[PET-MAD-S 1.6+D3(BJ) (machine-learned potential)] TeAsCl in P6_3mc, -1.2% uniaxial strain along [1-100]: volume = 26.6 Å³/atom
[r2SCAN with HSE06 band edges] Bi12SiO20 in I23, Al on Si's site, in the growth that favours it most: formation energy with Fermi level at valence band top (charge +1) = 1.35 eV, formation energy with Fermi level at valence band top (charge 0) = 1.38 eV, formation energy with Fermi level at valence band top (charge -1) = 1.82 eV
[r2SCAN with the coupling to phonons] BaPdIn6 in P4/mmm: Sommerfeld coefficient γ in r2SCAN, with any correction for spin-orbit coupling = 7.92 mJ/(mol K²)
[r2SCAN] nickel iron sulfide (NiFeS4) in P2_1/c, at 600 K: frequency below which heat is carried in 100 nm grains (50%) = 129 cm-1, frequency below which heat is carried in 100 nm grains (90%) = 265 cm-1